DFT results

Q: What does DFT (r2SCAN) give for AuFeCaP [P4/nmm]?
A: The largest spin moment within a sphere is 2.44 μB.

Q: What does DFT (r2SCAN) give for Fe2VS4 [P-1]?
A: The largest spin moment within a sphere is 3.42 μB.